We ran HSE06 on TlBe2NpCl8 (R-3) and found that its calculated band gap Eg is 3.84 eV.